compound  space group  functional  result
Ru5Zr2B2P  P4/mbm  r2SCAN  optical reflectivity R at 450 nm 50 %; optical reflectivity R at 550 nm 52 %; optical reflectivity R at 633 nm 52 %; optical reflectivity R at 650 nm 52 %
Ti2Se9  P-1  r2SCAN+rVV10  shear modulus G 10.4 GPa; modulus of elasticity 26.3 GPa; Poisson ratio 0.27; crystal density 4.74 g/cm³; bulk modulus of elasticity 15.8 GPa; universal elastic anisotropy (AU) 2.1
Rb2SiS4  C2/m  r2SCAN+rVV10 shifted to the HSE06 gap  b-axis refractive index at 589 nm 1.92; n(589 nm) at 11° from c 1.96; refractive index n at 21° from [100] (λ = 589 nm) 2.23
Ba2Pd6AsP  R-3m  r2SCAN  absorption cross section per particle volume (C_abs/V) for a small sphere immersed in water, 400 to 700 nm 19 μm²/μm³; absorption cross section per particle volume (C_abs/V) for a small sphere immersed in water, 700 to 1350 nm 7.1 μm²/μm³
RhY3Si2  Pnma  r2SCAN  resistivity × MFP, worst axis 104 ×10⁻¹⁶ Ω m²; spin polarization P of the electric current 25 %
Ga2V5Ti  P-4m2  r2SCAN  magnitude of the Ga quadrupole coupling constant 3.92 MHz; maximum gallium nuclear quadrupole resonance (NQR) frequency 2.21 MHz
Sb2Te3 (0001) (R-3m) on top of Si3Ge (112) (P-4m2) [diamond structure (110)]  -  r2SCAN+rVV10  W_sep 0.74 J m⁻²; shortest interfacial contact distance 2.59 Å; interface dipole Δ -0.14 eV
rutile VO2  P4_2/mnm  HSE06  max. Γ phonon freq. (computed cell) 817.7 1/cm; maximum spin magnetic moment on a single atom 0.891 Bohr magnetons